Nb<sub>2</sub>Pd<sub>8</sub>Ge (Immm) was studied in r2SCAN, where its convex hull distance ΔE<sub>hull</sub> equals 78 meV/atom, its E<sub>coh</sub> per atom equals 4.89 eV per atom, its total density of states (TDOS) at E<sub>F</sub> equals 0.42 per eV per atom, its unrenormalised electronic heat capacity coefficient equals 10.8 mJ/(mol K²) and its D<sub>calc</sub> equals 10.68 g/cm3. Within r2SCAN, Nb2RhGa3 (P63/mmc) is found to have a convex hull distance ΔE<sub>hull</sub> of 0.0 meV/atom, an E<sub>coh</sub> per atom of 5.00 eV per atom, a total density of states (TDOS) at E<sub>F</sub> of 0.47 per eV per atom, an unrenormalised electronic heat capacity coefficient of 6.66 mJ/(mol K²) and a D<sub>calc</sub> of 9.05 g/cm3. Ca2Zn3Ga2 (C2/m) was studied in r2SCAN, where its convex hull distance ΔE<sub>hull</sub> equals 70 meV/atom, its E<sub>coh</sub> per atom equals 2.41 eV per atom, its total density of states (TDOS) at E<sub>F</sub> equals 0.42 per eV per atom, its unrenormalised electronic heat capacity coefficient equals 6.93 mJ/(mol K²) and its D<sub>calc</sub> equals 4.94 g/cm3. Within PBEsol+DMFT, Co<sub>3</sub>PtAl<sub>4</sub> (Pmmm) is found to have an electronic specific-heat coefficient γ of 11.632 mJ/(mol K²). Within r2SCAN, NiPt<sub>6</sub>Al (Fmmm) is found to have a convex hull distance ΔE<sub>hull</sub> of 75 meV/atom, an E<sub>coh</sub> per atom of 5.63 eV per atom, a total density of states (TDOS) at E<sub>F</sub> of 0.79 per eV per atom, an unrenormalised electronic heat capacity coefficient of 14.96 mJ/(mol K²), a D<sub>calc</sub> of 17.89 g/cm3 and a formation energy with SOC of -0.326 eV per atom. HfRuIn<sub>5</sub> (P4/mmm) was studied in PBEsol+DMFT, where its electronic specific-heat coefficient γ equals 7.658 mJ/(mol K²). FeNi<sub>4</sub>Pt<sub>4</sub> (I4/mmm) was studied in r2SCAN, where its convex hull distance ΔE<sub>hull</sub> equals 0.0 meV/atom, its E<sub>coh</sub> per atom equals 5.31 eV per atom, its total density of states (TDOS) at E<sub>F</sub> equals 0.56 per eV per atom, its unrenormalised electronic heat capacity coefficient equals 11.79 mJ/(mol K²), its D<sub>calc</sub> equals 15.22 g/cm3 and its formation energy with SOC equals -0.189 eV per atom. Within r2SCAN, CuIn4 (I4/mmm) is found to have an E<sub>coh</sub> per atom of 2.72 eV per atom, a total density of states (TDOS) at E<sub>F</sub> of 0.34 per eV per atom, an unrenormalised electronic heat capacity coefficient of 3.95 mJ/(mol K²) and a D<sub>calc</sub> of 7.31 g/cm3. Within r2SCAN, non-crystalline Co–P (88 at.% Co and 12 at.% P) (remark: a learned potential made the glass; some cells are partly ordered) is found to have a vibrational contribution to the entropy at 300 K of 3.51 k_B per atom and a zero-point energy per atom of 38.1 meV/atom. Fe<sub>2</sub>Al<sub>3</sub>Si (Fd-3m) was studied in r2SCAN, where its vib. entropy (50 K) equals 3.6 J/(mol K), its vib. entropy (100 K) equals 24.0 J/(mol K), its vib. entropy (200 K) equals 82.8 J/(mol K), its vib. entropy (298 K) equals 130.8 J/(mol K), its vib. entropy (600 K) equals 228.0 J/(mol K) and its vib. entropy (1000 K) equals 302.4 J/(mol K). Within PBEsol+DMFT, ZrRhAl5 (P4/mmm) is found to have an electronic specific-heat coefficient γ of 5.376 mJ/(mol K²). Within r2SCAN, RhPt<sub>2</sub>Au (R-3m) is found to have a convex hull distance ΔE<sub>hull</sub> of 48 meV/atom, an E<sub>coh</sub> per atom of 5.03 eV per atom, a total density of states (TDOS) at E<sub>F</sub> of 0.96 per eV per atom, an unrenormalised electronic heat capacity coefficient of 9.04 mJ/(mol K²), a D<sub>calc</sub> of 18.39 g/cm3 and a formation energy with SOC of 0.023 eV per atom. NiInBi (F-43m) was studied in r2SCAN, where its convex hull distance ΔE<sub>hull</sub> equals 114 meV/atom, its E<sub>coh</sub> per atom equals 3.15 eV per atom, its total density of states (TDOS) at E<sub>F</sub> equals 0.39 per eV per atom, its unrenormalised electronic heat capacity coefficient equals 2.73 mJ/(mol K²), its D<sub>calc</sub> equals 9.78 g/cm3 and its formation energy with SOC equals -0.002 eV per atom. Hf<sub>2</sub>Mo<sub>3</sub>Pt (R-3m) was studied in PBEsol+DMFT, where its electronic specific-heat coefficient γ equals 14.718 mJ/(mol K²). Within r2SCAN, Ti<sub>4</sub>AgGaC<sub>2</sub> (P6<sub>3</sub>/mmc) is found to have a convex hull distance ΔE<sub>hull</sub> of 49 meV/atom, an E<sub>coh</sub> per atom of 5.65 eV per atom, a total density of states (TDOS) at E<sub>F</sub> of 0.51 per eV per atom, an unrenormalised electronic heat capacity coefficient of 9.60 mJ/(mol K²) and a D<sub>calc</sub> of 5.88 g/cm3. Within r2SCAN, PdAu<sub>6</sub>In (Amm2) is found to have a convex hull distance ΔE<sub>hull</sub> of 22 meV/atom, an E<sub>coh</sub> per atom of 3.51 eV per atom, a total density of states (TDOS) at E<sub>F</sub> of 0.33 per eV per atom, an unrenormalised electronic heat capacity coefficient of 6.16 mJ/(mol K²), a D<sub>calc</sub> of 16.61 g/cm3 and a formation energy with SOC of -0.136 eV per atom. LaCrSe<sub>3</sub> (Pnma) was studied in r2SCAN, where its vib. entropy (50 K) equals 18.5 J/(mol K), its vib. entropy (100 K) equals 62.5 J/(mol K), its vib. entropy (200 K) equals 132.5 J/(mol K), its vib. entropy (298 K) equals 179.0 J/(mol K), its vib. entropy (600 K) equals 264.0 J/(mol K) and its vib. entropy (1000 K) equals 327.0 J/(mol K). Within r2SCAN, BaSr<sub>2</sub>Ag<sub>2</sub> (P4/mbm) is found to have a convex hull distance ΔE<sub>hull</sub> of 29 meV/atom, an E<sub>coh</sub> per atom of 2.48 eV per atom, a total density of states (TDOS) at E<sub>F</sub> of 0.56 per eV per atom, an unrenormalised electronic heat capacity coefficient of 6.60 mJ/(mol K²) and a D<sub>calc</sub> of 4.86 g/cm3. TaSiC2 (R3m) was studied in PBEsol, where its S_298.15 equals 66.96 J/(mol K). Within PBEsol+DMFT, the (100) surface plane of NbFeNi<sub>2</sub> (I4/mmm) (3.6 Å thick film) is found to have an electronic specific-heat coefficient γ of 34.692 mJ/(mol K²). PdSn4 with Co on 1 of 4 Pd sites and Pb on 2 of 16 Sn sites was studied in r2SCAN, where its relative formation volume equals -4.21 %, its heat of formation (ΔH<sub>form</sub>) equals -0.173 eV/atom and its signed distance to the convex hull of competing phases (negative if stable) equals 0.017 eV/atom. Ca<sub>2</sub>NiPtZn (Imm2) was studied in r2SCAN, where its convex hull distance ΔE<sub>hull</sub> equals 6 meV/atom, its E<sub>coh</sub> per atom equals 3.79 eV per atom, its total density of states (TDOS) at E<sub>F</sub> equals 0.45 per eV per atom, its unrenormalised electronic heat capacity coefficient equals 5.35 mJ/(mol K²), its D<sub>calc</sub> equals 6.67 g/cm3 and its formation energy with SOC equals -0.583 eV per atom. Within r2SCAN, Ti<sub>3</sub>AlB<sub>4</sub> (Pmmm) is found to have a convex hull distance ΔE<sub>hull</sub> of 38 meV/atom, an E<sub>coh</sub> per atom of 6.21 eV per atom, a total density of states (TDOS) at E<sub>F</sub> of 0.35 per eV per atom, an unrenormalised electronic heat capacity coefficient of 6.56 mJ/(mol K²) and a D<sub>calc</sub> of 4.33 g/cm3. Within r²SCAN+rVV10, harmonic, Bi<sub>4</sub>(P<sub>2</sub>Se<sub>6</sub>)<sub>3</sub> (P-1) is found to have a phonon cut-off frequency from r2SCAN including dispersion interactions of 484 cm-1, a r²SCAN-calculated S<sub>vib</sub> at 298 K of 1070 J/(mol K) and a largest-magnitude imaginary frequency in the r2SCAN phonon spectrum (shown as negative, 0 if none) of 0 cm-1. Within r2SCAN, Y<sub>2</sub>Zn<sub>2</sub>Ge<sub>3</sub> (Cmcm) is found to have a convex hull distance ΔE<sub>hull</sub> of 116 meV/atom, an E<sub>coh</sub> per atom of 3.81 eV per atom, a total density of states (TDOS) at E<sub>F</sub> of 0.17 per eV per atom, an unrenormalised electronic heat capacity coefficient of 2.87 mJ/(mol K²) and a D<sub>calc</sub> of 6.26 g/cm3. Pd-substituted Cu<sub>9</sub>Al<sub>4</sub> (8 of 36 Cu sites) was studied in r2SCAN, where its relative formation volume equals -3.70 %, its heat of formation (ΔH<sub>form</sub>) equals -0.367 eV/atom and its signed distance to the convex hull of competing phases (negative if stable) equals 0.045 eV/atom. BaAu3Al2 (Cmcm) was studied in r2SCAN, where its convex hull distance ΔE<sub>hull</sub> equals 0.0 meV/atom, its E<sub>coh</sub> per atom equals 3.97 eV per atom, its total density of states (TDOS) at E<sub>F</sub> equals 0.46 per eV per atom, its unrenormalised electronic heat capacity coefficient equals 6.54 mJ/(mol K²), its D<sub>calc</sub> equals 9.96 g/cm3 and its formation energy with SOC equals -0.744 eV per atom. Ti<sub>3</sub>Mn<sub>2</sub>Ga<sub>6</sub> (Pmmn) was studied in r2SCAN, where its convex hull distance ΔE<sub>hull</sub> equals 7 meV/atom, its E<sub>coh</sub> per atom equals 3.83 eV per atom, its total density of states (TDOS) at E<sub>F</sub> equals 0.50 per eV per atom, its unrenormalised electronic heat capacity coefficient equals 13.0 mJ/(mol K²) and its D<sub>calc</sub> equals 6.63 g/cm3. TiMoB (Cmcm) was studied in r²SCAN, harmonic, at constant volume, where its r²SCAN-calculated harmonic lattice heat capacity C<sub>v</sub> at 298 K equals 57.6 J/(mol K). Within r2SCAN, Ca<sub>8</sub>Rh<sub>2</sub>Ge (Cm) is found to have a convex hull distance ΔE<sub>hull</sub> of 107 meV/atom, an E<sub>coh</sub> per atom of 3.17 eV per atom, a total density of states (TDOS) at E<sub>F</sub> of 0.66 per eV per atom, an unrenormalised electronic heat capacity coefficient of 17.1 mJ/(mol K²) and a D<sub>calc</sub> of 3.05 g/cm3. Ru<sub>3</sub>Si (P4/mmm) was studied in r2SCAN, where its convex hull distance ΔE<sub>hull</sub> equals 76 meV/atom, its E<sub>coh</sub> per atom equals 6.14 eV per atom, its total density of states (TDOS) at E<sub>F</sub> equals 0.61 per eV per atom, its unrenormalised electronic heat capacity coefficient equals 5.72 mJ/(mol K²) and its D<sub>calc</sub> equals 10.59 g/cm3. Within r2SCAN, CoTa<sub>8</sub>Se<sub>8</sub> (Pnma) is found to have a convex hull distance ΔE<sub>hull</sub> of 0.0 meV/atom, an E<sub>coh</sub> per atom of 5.95 eV per atom, a total density of states (TDOS) at E<sub>F</sub> of 0.37 per eV per atom, an unrenormalised electronic heat capacity coefficient of 14.8 mJ/(mol K²), a D<sub>calc</sub> of 10.59 g/cm3 and a formation energy with SOC of -0.743 eV per atom.